Simulation summary

At the PBEsol+DMFT level, NbSn3S3Se5 in Pm shows a γ$_{el}$ of 5.87 mJ/(mol K²).

At the PBEsol+DMFT level, hexagonal PdHfSb in P$\bar{6}$2m, hexagonal shows a γ$_{el}$ of 6.537 mJ/(mol K²).

At the PBEsol+DMFT level, tetragonal Ru$_5$TaSi$_4$ in P4/mmm, tetragonal shows a γ$_{el}$ of 8.59 mJ/(mol K²).

At the PBEsol+DMFT level, orthorhombic Sn$_2$NiLa in Cmcm, orthorhombic (+0.8% biaxial strain in the (001) plane) shows a γ$_{el}$ of 5.136 mJ/(mol K²).

At the PBEsol+DMFT level, NiAs-type titanium monosulphide (TiS) (-3.6% uniaxial strain along [1-100]) shows a γ$_{el}$ of 2.638 mJ/(mol K²).

According to PBEsol+DMFT, orthorhombic MoZrTa$_2$C$_4$ in Pmmm, orthorhombic has a γ$_{el}$ of 6.680 mJ/(mol K²).

According to PBEsol+DMFT, TiRh5 in Cmmm has a γ$_{el}$ of 19.050 mJ/(mol K²).

At the PBEsol+DMFT level, orthorhombic GaNiMgO$_4$ in Imma, orthorhombic (+0.5% biaxial strain in the (100) plane) shows a γ$_{el}$ of 26.936 mJ/(mol K²).